Calculated properties

compound & symmetry & functional & remark & magnetic moment [μB per formula unit] \\
\hline
PdPt2Fe & Pmmm, No. 47 & WC & another spin order may be lower & 3.70 \\
Fe2GeO5 & P-1, No. 2 & r2SCAN+U & - & 0.00 \\
Al2Zn2S5 & C2, No. 5 & hybrid DFT (HSE06) & - & 0.00 \\
Re3FeO12 & I4132, No. 214 & r2SCAN+U & the magnetic order is undecided & 0.00 \\
LaCaCs2Br6 & R3m, No. 160 & DFT (r2SCAN) & - & 0.00 \\
Mn6HgSe7 & I-4m2, No. 119 & DFT (PBEsol) & another spin order may be lower & 29.40 \\
Ba2CdTaO6 & Fm-3m & r2SCAN+D3 & - & 0.00 \\
GaInN2 & Pmc21, No. 26 & hybrid DFT (HSE06) & - & 0.00 \\
AlCr3 & Fm-3m, No. 225 & hybrid DFT (HSE06) & doubtful & 2.99 \\
V3C8O6 & P-31m & DFT (PBEsol) & the magnetic order is undecided & 3.15 \\
Sn2Mn2La & I4/mmm, No. 139 & MS-PBEl & not the ground state & 7.64 \\
Cs2InSbI6 & Fm-3m & r2SCAN+rVV10 & - & 0.00 \\
Ru2Ba2Ge & Immm, No. 71 & DFT (PBEsol) & - & 0.00 \\
TaLi7O6 & R3, No. 146 & r2SCAN+rVV10 & - & 0.00 \\
PtFe2CaO6 & C2/c, No. 15 & DFT (r2SCAN) & - & 0.00 \\
Zn4Si2O7(OH)2·H2O & Imm2 & DFT (r2SCAN) & - & 0.00 \\